First-principles data

| formula | space group | case | method | remark | result |
|---|---|---|---|---|---|
| Gd<sub>2</sub>CoPo<sub>2</sub>O<sub>6</sub>(SO<sub>4</sub>)<sub>2</sub> | P-1, No. 2 | - | r²SCAN+U | - | μ_0M_s 0.12 T |
| Hf<sub>2</sub>V<sub>2</sub>O<sub>9</sub> | Cmce, No. 64 | - | r²SCAN+U | - | computed E<sub>gap</sub> 3.30 eV |
| Pt<sub>8</sub>Sb | I4/mmm, No. 139 | neutral Sb<sub>Pt</sub> center (next to 11 Pt and 1 Sb), 27-atom cell, Sb-rich growth conditions | MS1 | doubtful: it includes the strain energy of another functional's geometry | defect formation energy -0.60 eV |
| YV2B6 | P6/mmm | - | r2SCAN | - | Y-4d N(E<sub>F</sub>) per eV per Y atom 0.16; V-3d N(E<sub>F</sub>) per eV per V atom 0.92; B-2p N(E<sub>F</sub>) per eV per B atom 0.073 |
| BaPa2F11 | Ibam | - | r2SCAN | - | plasma energy 0.13 eV; root mean square (RMS) electron velocity on the Fermi surface 0.17 ×10⁵ m/s; bulk resistivity × electron mean free path 486 ×10⁻¹⁶ Ω m²; minimum unscreened plasma frequency 0.05 eV; largest principal value of ω<sub>p</sub> 0.18 eV; ρλ along the most favorable axis 284 ×10⁻¹⁶ Ω m² |
| NaPuTeSe | R3m, No. 160 | - | r²SCAN+rVV10 shifted to the HSE06 gap | - | n(0) 2.57; optical permittivity ε<sub>opt</sub> 6.63; optical constant n at 589 nm 3.20; birefringence in the long-wavelength limit 0.347; double refraction for 589 nm light 1.041; energy at which direct absorption first reaches 1 per micrometre 1.91 eV |
| NbRuNiAl | F-43m, No. 216 | - | HISS | without LO-TO splitting | ω<sub>max</sub>(Γ) 305 cm⁻¹ |
| Rb4Ce3ThS8 | R-3m | - | r²SCAN+rVV10 | - | computed E<sub>gap</sub> 0.00 eV |